Computed values

Compound  Symmetry  Theory  Remark  Result
monoclinic potassium lanthanum uranium telluride K3LaU2Te6  C2/m  r2SCAN+rVV10  -  energy above hull 0.0 meV/atom; cohesive energy 4.25 eV/atom; density 5.54 g/cm³; formation energy with spin-orbit coupling -1.390 eV/atom
trigonal protactinium zirconium molybdenum oxide PaZrMoO6  P-31c  r2SCAN+U  -  energy above hull 173 meV/atom; density 7.18 g/cm³; formation energy with spin-orbit coupling -3.192 eV/atom
orthorhombic RaAtBr  Pnma  r2SCAN+rVV10  -  energy above hull 0.0 meV/atom; density 6.99 g/cm³; formation energy with spin-orbit coupling -2.124 eV/atom
monoclinic HoMo2SbO9  C2/c  r2SCAN  4f levels left out  energy above hull 0.0 meV/atom; density 5.16 g/cm³; formation energy with spin-orbit coupling -2.392 eV/atom
monoclinic potassium sodium fluoride K5NaF6  C2/m  r2SCAN  -  energy above hull 24 meV/atom; cohesive energy 3.79 eV/atom; density 2.60 g/cm³
trigonal thallium strontium plutonium chloride TlSrPuCl6  P-31c  r2SCAN+U  -  energy above hull 51 meV/atom; density 3.97 g/cm³
monoclinic actinium aluminum vanadium oxide Ac2AlVO6  C2/m  r2SCAN+U  -  energy above hull 2 meV/atom; density 8.65 g/cm³; formation energy with spin-orbit coupling -3.467 eV/atom
cubic barium calcium chromium oxide Ba2CaCrO6  Fm-3m  r2SCAN  -  energy above hull 98 meV/atom; cohesive energy 5.32 eV/atom; density 5.56 g/cm³
GdYO2Br2  P4mm  r2SCAN+rVV10  -  energy above hull 1 meV/atom; cohesive energy 6.12 eV/atom; density 5.99 g/cm³
LaCoGe  P4/nmm  r2SCAN  -  energy above hull 37 meV/atom; cohesive energy 4.78 eV/atom; density 7.08 g/cm³
trigonal strontium manganese copper arsenide Sr3Mn2Cu2As4  P-3m1  r2SCAN  -  energy above hull 0.0 meV/atom; cohesive energy 3.77 eV/atom; density 5.32 g/cm³
trigonal Rb3P2Cl9  P-3m1  r2SCAN+rVV10  -  energy above hull 7 meV/atom; cohesive energy 3.00 eV/atom; density 2.85 g/cm³